First-principles data

compound  space group  experiment  functional  result
AlRh2Y6  Immm, #71  -  r2SCAN meta-GGA  modulus of rigidity 30.2 GPa; E-modulus 78.5 GPa; Poisson's ratio 0.30; ρ_calc 5.50 g/cm3; bulk modulus of elasticity 65.2 GPa; universal anisotropy 0.09
Fe2K9S7  P213, #198  -  r2SCAN+rVV10  modulus of rigidity 12.0 GPa; E-modulus 31.1 GPa; Poisson's ratio 0.30; ρ_calc 2.31 g/cm3; bulk modulus of elasticity 25.6 GPa; universal anisotropy 0.03
SrMg11Au  C2/m  -  r2SCAN meta-GGA  modulus of rigidity 24.7 GPa; E-modulus 61.6 GPa; Poisson's ratio 0.25; ρ_calc 2.99 g/cm3; bulk modulus of elasticity 40.6 GPa; universal anisotropy 0.42
ZnAu4Y2  C2/m, #12  -  r2SCAN meta-GGA  modulus of rigidity 23.1 GPa; E-modulus 64.5 GPa; Poisson's ratio 0.40; ρ_calc 11.8 g/cm3; bulk modulus of elasticity 103 GPa; universal anisotropy 5.1
RhY2Si2  C2/m, #12  -  r2SCAN meta-GGA  modulus of rigidity 71.9 GPa; E-modulus 177 GPa; Poisson's ratio 0.23; ρ_calc 5.70 g/cm3; bulk modulus of elasticity 109 GPa; universal anisotropy 0.16
Cu5MgO8  I-4m2  -  r2SCAN+U  modulus of rigidity 65 GPa; E-modulus 174 GPa
MnAl5  P-62m  -  r2SCAN meta-GGA  modulus of rigidity 57.9 GPa; E-modulus 139 GPa; Poisson's ratio 0.20; ρ_calc 3.53 g/cm3; bulk modulus of elasticity 78.4 GPa; universal anisotropy 0.18
Ca3TeO4Br2  Amm2, #38  -  r2SCAN meta-GGA  modulus of rigidity 15.0 GPa; E-modulus 40.3 GPa; Poisson's ratio 0.34; ρ_calc 4.10 g/cm3; bulk modulus of elasticity 37.3 GPa; universal anisotropy 21
Ag5Sb  P-62m, #189  -  r2SCAN meta-GGA  modulus of rigidity 21.2 GPa; E-modulus 59.0 GPa; Poisson's ratio 0.39; ρ_calc 9.82 g/cm3; bulk modulus of elasticity 90.0 GPa; universal anisotropy 1.0
VTaSe4  C2/m, #12  -  r2SCAN+rVV10  modulus of rigidity 26.1 GPa; E-modulus 63.6 GPa; Poisson's ratio 0.22; ρ_calc 6.94 g/cm3; bulk modulus of elasticity 32.2 GPa; universal anisotropy 2.7
C10H8CdCl2N2  Pban, #50  -  r2SCAN+rVV10  modulus of rigidity 7.1 GPa; E-modulus 19.4 GPa; Poisson's ratio 0.37; ρ_calc 2.15 g/cm3; bulk modulus of elasticity 20.1 GPa; universal anisotropy 35
DyNi6Si4  P-6m2  -  r2SCAN meta-GGA  modulus of rigidity 81 GPa; E-modulus 212 GPa
Al3Zn4AgBa2  P-4m2, #115  -  r2SCAN meta-GGA  modulus of rigidity 24.9 GPa; E-modulus 64.3 GPa; Poisson's ratio 0.29; ρ_calc 5.29 g/cm3; bulk modulus of elasticity 51.7 GPa; universal anisotropy 0.63
NaIn  Fd-3m  density = 4.7 g/cm³ (B32)  r2SCAN meta-GGA  modulus of rigidity 17.4 GPa; E-modulus 43.3 GPa; Poisson's ratio 0.24; ρ_calc 4.66 g/cm3; bulk modulus of elasticity 28.1 GPa; universal anisotropy 1.1
AlAgY  P-62m, #189  -  r2SCAN meta-GGA  modulus of rigidity 38.2 GPa; E-modulus 99.4 GPa; Poisson's ratio 0.30; ρ_calc 5.82 g/cm3; bulk modulus of elasticity 83.5 GPa; universal anisotropy 0.53
CuKO2  Cmcm, #63  -  r2SCAN meta-GGA  modulus of rigidity 19 GPa; E-modulus 50 GPa